DFT results

Compound  Space group  Case  Theory  Theoretical electronic band gap [eV]
Ca2Zn3TeS4  No. 119  -  HSE  1.57
Ba2ZnSeO6  R-3m  -  DD-r²SCANH  3.78
AlNOF4  No. 100  -  HSE  4.02
CaMn2O3  Cmmm  on the lattice of CaCu2O3  PBEsol+DMFT  0.00
Na2PbHgBr6  R3  -  r²SCAN+rVV10  2.16
CdGa2Br2Cl6  P-3  -  HSE  3.23
C2H7ClN4S  P21/c  -  HSE  3.96
Hf2ZrVN4  No. 99  in the unit cell of Hf2ZrTiN4  HSE  0.00